{"compound": "MgS", "space_group": "No. 186", "method": "PET-OMat-S (machine-learned potential)", "cell volume V (Z = 6) [Å³]": 277.2}
{"compound": "ZrS2", "space_group": "No. 225", "method": "GGA-PBEsol", "cell volume V (Z = 4) [Å³]": 237.0}
{"compound": "BaSrIrGa", "space_group": "No. 8", "method": "HSE", "unit cell volume [Å³]": 282.2, "number of atoms in the cell": 8}
{"compound": "Sb3AsN12", "space_group": "No. 160", "method": "rev-vdW-DF2", "unit-cell volume (hexagonal axes) [Å³]": 787.7, "number of atoms in the cell": 48}
{"compound": "TiIrRhIn", "space_group": "No. 119", "method": "HSE", "unit cell volume (8 atoms) [Å³]": 123.4, "volume per atom [Å³]": 15.43}
{"compound": "Fe4Pt3Pd", "space_group": "Pmmm", "method": "MACE-MPA-0 (machine-learned potential)", "cell volume [Å³]": 112.6, "number of formula units Z": 1}
{"compound": "Ca2N", "space_group": "No. 166", "method": "r²SCAN+rVV10", "unit-cell volume (hexagonal axes, Z = 3) [Å³]": 213.1}
{"compound": "Hf3Ta2NbN6", "space_group": "No. 156", "method": "SevenNet-l3i5 (machine-learned potential)", "conventional cell volume (12 atoms) [Å³]": 135.5}
{"compound": "Cu4Mo5O17", "space_group": "P-1", "method": "r²SCAN+U", "volume of the conventional unit cell (Z = 2) [Å³]": 635.4}
{"compound": "MgNi2As2", "space_group": "No. 139", "method": "r²SCAN", "volume of the conventional unit cell (Z = 2) [Å³]": 153.7}
{"compound": "Sc2Rh4ZnGa", "space_group": "No. 123", "method": "GGA-PBEsol", "cell volume [Å³]": 116.2, "number of atoms in the cell": 8}
{"compound": "NaLaTi2Se6", "space_group": "No. 38", "method": "GGA-PBE", "unit cell volume (Z = 2) [Å³]": 515.9, "volume per atom [Å³]": 25.79}
{"compound": "Ca2Sn4SeS5", "space_group": "Cmmm", "method": "HSE", "unit-cell volume [Å³]": 592.8, "number of atoms in the cell": 24}
{"compound": "Cu4Ni2Sn3Sb3", "space_group": "No. 155", "method": "HSE", "unit cell volume (hexagonal axes) [Å³]": 657.8, "number of atoms in the cell": 36}
{"compound": "Sr2MgWSe6", "space_group": "No. 87", "method": "vdW-DF-C09", "unit-cell volume [Å³]": 499.1, "number of atoms in the cell": 20}
{"compound": "Rb4ZnSbCl3", "space_group": "No. 31", "method": "HSE", "unit cell volume (18 atoms) [Å³]": 664.4}
{"compound": "CaAl2ZrO6", "space_group": "No. 155", "method": "SevenNet-0 (machine-learned potential)", "cell volume V (hexagonal axes) [Å³]": 303.3, "number of atoms in the cell": 30, "volume per atom [Å³]": 10.11}
{"compound": "Cs2InPBr6", "space_group": "P4/mmm", "method": "r²SCAN", "unit cell volume [Å³]": 339.5, "number of atoms in the cell": 10}
{"compound": "Mo2TeSe3", "space_group": "No. 64", "method": "r²SCAN+D4", "unit cell volume [Å³]": 1062, "number of formula units Z": 8}
{"compound": "LaIrCuGe2", "space_group": "No. 119", "method": "r²SCAN", "cell volume V [Å³]": 185.9, "number of formula units Z": 2}
{"compound": "Ca2CuO3", "space_group": "Immm", "method": "PET-OMat-S (machine-learned potential)", "unit cell volume (12 atoms) [Å³]": 153.5}
{"compound": "ZnGa2Te4", "space_group": "R-3m", "method": "rVV10", "volume of the unit cell (hexagonal axes, Z = 3) [Å³]": 656.1}
{"compound": "SrLaInSn", "space_group": "F-43m", "method": "PET-OMat-S (machine-learned potential)", "unit-cell volume [Å³]": 510.5, "number of atoms in the cell": 16}
{"compound": "Y3PdZn2", "space_group": "No. 123", "method": "GGA-PBEsol", "conventional cell volume [Å³]": 128.0, "number of atoms in the cell": 6, "volume per atom [Å³]": 21.33}
{"compound": "TaNbS2F4", "space_group": "No. 123", "method": "CHGNet 0.3.0 (machine-learned potential)", "unit-cell volume [Å³]": 163.7, "number of formula units Z": 1, "volume per atom [Å³]": 20.46}
{"compound": "CdSnAs2", "space_group": "P-4m2", "method": "r²SCAN", "unit-cell volume [Å³]": 113.5, "number of formula units Z": 1}
{"compound": "LiMgPdSn-type TiFeCoAl", "method": "r²SCAN", "unit-cell volume [Å³]": 191.2, "number of atoms in the cell": 16}
{"compound": "MnSnO3", "space_group": "No. 155", "method": "SevenNet-l3i5 (machine-learned potential)", "remark": "not the ground state", "unit cell volume (hexagonal axes, 30 atoms) [Å³]": 376.2}
{"compound": "InTlF6", "space_group": "No. 147", "method": "GGA-PBEsol", "volume of the unit cell (24 atoms) [Å³]": 368.3}
{"compound": "SrAuPtSi2", "space_group": "No. 119", "method": "HSE", "cell volume V [Å³]": 190.8, "number of formula units Z": 2}
{"compound": "Sr2FeO3Cl", "space_group": "No. 129", "method": "GGA-PBEsol", "remark": "not the ground state", "volume of the conventional unit cell [Å³]": 214.1, "number of atoms in the cell": 14, "volume per atom [Å³]": 15.29}
{"compound": "NiIrGe2", "space_group": "No. 11", "method": "HSE", "unit-cell volume [Å³]": 111.9, "number of atoms in the cell": 8}